Calculated properties

Hf2ON2 (I4/mmm) was studied in r2SCAN meta-GGA, where its a-axis thermal pressure coefficient at 300 K equals 0.61 MPa/K, its temperature derivative of thermal pressure in the b direction at 300 K equals 0.61 MPa/K and its compressive thermal stress along c per unit temperature rise in a fixed cell at 300 K equals -0.07 MPa/K.

VS (No. 63) was studied in r2SCAN meta-GGA, where its a-axis thermal pressure coefficient at 300 K equals 2.7 MPa/K, its temperature derivative of thermal pressure in the b direction at 300 K equals 2.7 MPa/K and its compressive thermal stress along c per unit temperature rise in a fixed cell at 300 K equals 3.3 MPa/K.

Zn2SeS (No. 156) was studied in r2SCAN meta-GGA, where its a-axis thermal pressure coefficient at 300 K equals 1.6 MPa/K, its temperature derivative of thermal pressure in the b direction at 300 K equals 1.6 MPa/K and its compressive thermal stress along c per unit temperature rise in a fixed cell at 300 K equals 1.6 MPa/K.

anduoite (RuAs2) was studied in r2SCAN meta-GGA, where its a-axis thermal pressure coefficient at 300 K equals 3.6 MPa/K, its temperature derivative of thermal pressure in the b direction at 300 K equals 3.6 MPa/K and its compressive thermal stress along c per unit temperature rise in a fixed cell at 300 K equals 2.6 MPa/K.